Calculated properties

r2SCAN gives CaZr₅N₆ in C2/m, monoclinic an E_hull of 14 meV per atom, a cohesive energy per atom of 6.82 eV/atom, a N(EF) of 0.26 per eV per atom, an unrenormalised electronic heat capacity coefficient of 7.4 mJ/(mol K²) and a ρ of 6.52 g/cm³. PBEsol+DMFT gives Co₂NiSi₃P₆ in C2, monoclinic ((010) in-plane biaxial strain of +1.2%) an electronic specific heat coefficient of 20.51 mJ/(mol K²). r2SCAN gives Pd₂SnTe in P2₁/c, monoclinic an E_hull of 8 meV per atom, a cohesive energy per atom of 3.88 eV/atom, a N(EF) of 0.33 per eV per atom, an unrenormalised electronic heat capacity coefficient of 3.12 mJ/(mol K²), a ρ of 8.98 g/cm³ and a formation enthalpy with spin-orbit coupling of -0.443 eV/atom. PBEsol predicts that SbNO in I2₁2₁2₁, orthorhombic has a lowest zone-centre optic mode frequency (negative when imaginary) of 138.4 1/cm, a heat capacity at constant pressure (300 K) of 56.34 J/(mol K) and an entropy (298.15 K) of 72.06 J/(mol K). r2SCAN gives Ta₂V₃P₂ in C2/m, monoclinic an E_hull of 74 meV per atom, a cohesive energy per atom of 6.00 eV/atom, a N(EF) of 0.74 per eV per atom, an unrenormalised electronic heat capacity coefficient of 12.18 mJ/(mol K²), a ρ of 9.80 g/cm³ and a formation enthalpy with spin-orbit coupling of -0.759 eV/atom. r2SCAN predicts that VCr4Al in F-43m has an E_hull of 262 meV per atom, a cohesive energy per atom of 3.57 eV/atom, a N(EF) of 0.42 per eV per atom, an unrenormalised electronic heat capacity coefficient of 5.88 mJ/(mol K²) and a ρ of 6.39 g/cm³. r2SCAN gives Sn-substituted NiAl (1 of 10 Al sites) a ΔV/V on formation from the elements of -12.3 %, a formation enthalpy ΔHf of -0.597 eV/atom and a reaction energy for formation from competing phases of 0.039 eV/atom. PBEsol+DMFT gives YNi2Si2 in I4/mmm an electronic specific heat coefficient of 8.300 mJ/(mol K²). r2SCAN predicts that Pd7BiTe2 in I4/mmm has an E_hull of 55 meV per atom, a cohesive energy per atom of 3.80 eV/atom, a N(EF) of 0.43 per eV per atom, an unrenormalised electronic heat capacity coefficient of 10.1 mJ/(mol K²), a ρ of 10.6 g/cm³ and a formation enthalpy with spin-orbit coupling of -0.216 eV/atom. r²SCAN+U gives monoclinic BiCrO₃ a phonon entropy at 50 K of 10.0 J/(mol K), a phonon entropy at 100 K of 30.5 J/(mol K), a phonon entropy at 200 K of 72.0 J/(mol K), a phonon entropy at 298 K of 108.0 J/(mol K), a phonon entropy at 600 K of 184.5 J/(mol K) and a phonon entropy at 1000 K of 245.5 J/(mol K). r2SCAN gives Pd₆SnTe in P4/mmm, tetragonal an E_hull of 65 meV per atom, a cohesive energy per atom of 4.09 eV/atom, a N(EF) of 0.62 per eV per atom, an unrenormalised electronic heat capacity coefficient of 11.68 mJ/(mol K²), a ρ of 11.18 g/cm³ and a formation enthalpy with spin-orbit coupling of -0.315 eV/atom. r2SCAN predicts that Y₃Zn₉In₂ in Immm, orthorhombic has an E_hull of 42 meV per atom, a cohesive energy per atom of 2.56 eV/atom, a N(EF) of 0.37 per eV per atom, an unrenormalised electronic heat capacity coefficient of 12.0 mJ/(mol K²) and a ρ of 6.84 g/cm³. r2SCAN predicts that LaAgIn₃ in C2/m, monoclinic has an E_hull of 85 meV per atom, a cohesive energy per atom of 3.19 eV/atom, a N(EF) of 0.39 per eV per atom, an unrenormalised electronic heat capacity coefficient of 4.65 mJ/(mol K²) and a ρ of 7.65 g/cm³. a learned potential, harmonic, at constant volume, without any electrons' part, on a structure that the potential relaxed and DFT didn't predicts that Pt₃₁GeS₃₂ in Imm2, orthorhombic has a harmonic vibrational heat capacity at T = 298 K using a machine-learning force field (MLFF) of 1370 J/(mol K). PBEsol+DMFT at 600 K with a fixed double counting gives MoNi₄As₂ in P4₂/mnm, tetragonal a magnetic-ion share of the DMFT DOS at the gap edge where that share is smaller (0 if gapless or if a wide band sets the gap) of 0.00 % and an electronic heat capacity coefficient by DMFT of 12.32 mJ/(mol K²). r2SCAN predicts that CaRuSn₂ in Cmcm, orthorhombic has an E_hull of 14 meV per atom, a cohesive energy per atom of 4.16 eV/atom, a N(EF) of 0.51 per eV per atom, an unrenormalised electronic heat capacity coefficient of 4.84 mJ/(mol K²), a ρ of 7.03 g/cm³ and a formation enthalpy with spin-orbit coupling of -0.431 eV/atom. r2SCAN predicts that Sr4Au2Zn in R-3m has an E_hull of 54 meV per atom, a cohesive energy per atom of 2.71 eV/atom, a N(EF) of 0.92 per eV per atom, an unrenormalised electronic heat capacity coefficient of 15.12 mJ/(mol K²), a ρ of 5.71 g/cm³ and a formation enthalpy with spin-orbit coupling of -0.511 eV/atom. r2SCAN predicts that MoNiRhPt in I4̄m2, tetragonal has an E_hull of 14 meV per atom, a cohesive energy per atom of 5.59 eV/atom, a N(EF) of 0.73 per eV per atom, an unrenormalised electronic heat capacity coefficient of 6.84 mJ/(mol K²), a ρ of 13.74 g/cm³ and a formation enthalpy with spin-orbit coupling of -0.236 eV/atom. r2SCAN predicts that ScFeRuP2 in I-4m2 has an E_hull of 55 meV per atom, a cohesive energy per atom of 5.25 eV/atom, a N(EF) of 0.43 per eV per atom, an unrenormalised electronic heat capacity coefficient of 5.10 mJ/(mol K²) and a ρ of 6.38 g/cm³. r2SCAN predicts that Na₂Ge₂S₅ in Cmcm, orthorhombic has a phonon entropy at 50 K of 43.2 J/(mol K), a phonon entropy at 100 K of 111.6 J/(mol K), a phonon entropy at 200 K of 220.5 J/(mol K), a phonon entropy at 298 K of 297.9 J/(mol K), a phonon entropy at 600 K of 446.4 J/(mol K) and a phonon entropy at 1000 K of 558.9 J/(mol K). r2SCAN predicts that Sr₂PdGa₃ in Pmm2, orthorhombic has an E_hull of 41 meV per atom, a cohesive energy per atom of 3.32 eV/atom, a N(EF) of 0.57 per eV per atom, an unrenormalised electronic heat capacity coefficient of 7.98 mJ/(mol K²) and a ρ of 5.40 g/cm³. r2SCAN predicts that YSc₂Pd₄Zn in R3̄m, rhombohedral has an E_hull of 66 meV per atom, a cohesive energy per atom of 4.56 eV/atom, a N(EF) of 0.66 per eV per atom, an unrenormalised electronic heat capacity coefficient of 12.48 mJ/(mol K²) and a ρ of 7.73 g/cm³. r2SCAN gives MgAu₅ in P6̄2m, hexagonal an E_hull of 20 meV per atom, a cohesive energy per atom of 3.40 eV/atom, a N(EF) of 0.26 per eV per atom, an unrenormalised electronic heat capacity coefficient of 3.72 mJ/(mol K²), a ρ of 16.01 g/cm³ and a formation enthalpy with spin-orbit coupling of -0.262 eV/atom. r2SCAN predicts that NdP3O9 in C2221 has a CV at 50 K of 39 J/(mol K), a CV at 100 K of 88 J/(mol K), a CV at 200 K of 160 J/(mol K), a CV at 298 K of 205 J/(mol K), a CV at 600 K of 274 J/(mol K) and a CV at 1000 K of 303 J/(mol K). r2SCAN predicts that Ca₃Ni₃Zn₈ in Immm, orthorhombic has an E_hull of 66 meV per atom, a cohesive energy per atom of 2.53 eV/atom, a N(EF) of 0.50 per eV per atom, an unrenormalised electronic heat capacity coefficient of 16.5 mJ/(mol K²) and a ρ of 5.72 g/cm³. r2SCAN predicts that Y2AuGe3 in Fmmm has an E_hull of 67 meV per atom, a cohesive energy per atom of 4.62 eV/atom, a N(EF) of 0.30 per eV per atom, an unrenormalised electronic heat capacity coefficient of 4.32 mJ/(mol K²), a ρ of 7.77 g/cm³ and a formation enthalpy with spin-orbit coupling of -0.750 eV/atom. PBEsol+DMFT gives ZrMoSe₃Te in P3m1, trigonal (under 2 GPa pressure) an electronic specific heat coefficient of 5.178 mJ/(mol K²). r2SCAN gives CrAl₁₄ in P4₂/mnm, tetragonal an E_hull of 89 meV per atom, a cohesive energy per atom of 3.55 eV/atom, a N(EF) of 0.41 per eV per atom, an unrenormalised electronic heat capacity coefficient of 14.4 mJ/(mol K²) and a ρ of 2.99 g/cm³. PBEsol+DMFT predicts that Co₂Cu₅ in R3̄m, rhombohedral has an electronic specific heat coefficient of 35.287 mJ/(mol K²). r²SCAN+rVV10 predicts that Ba₂HBr₂F in P4̄m2, tetragonal has a phonon entropy at 50 K of 33.0 J/(mol K), a phonon entropy at 100 K of 88.2 J/(mol K), a phonon entropy at 200 K of 163.2 J/(mol K), a phonon entropy at 298 K of 212.4 J/(mol K), a phonon entropy at 600 K of 307.2 J/(mol K) and a phonon entropy at 1000 K of 381.0 J/(mol K). a learned potential, harmonic, on a structure that the potential relaxed and DFT didn't predicts that KNa₂AlF₆ in R3, rhombohedral has a first phononic band gap edge ratio from a machine-learned interatomic potential (upper/lower, 1 when there is no gap) of 1.04, a zero-point energy from a machine-learned potential of 52.0 meV per atom and a S_vib (298 K, MLIP) of 250 J/(mol K). PET-OMAD-S (machine-learned potential) gives Ga₃AlP₂As₂ in Cmm2, orthorhombic a lowest zone-centre optic mode frequency (negative when imaginary) of 73.59 1/cm, a mean coefficient of linear thermal expansion at T = 300 K of 4.155 ×10⁻⁶ K⁻¹, an overall Grueneisen parameter (T = 300 K) of 0.520, a heat capacity at constant pressure (300 K) of 179.36 J/(mol K) and an entropy (298.15 K) of 234.56 J/(mol K).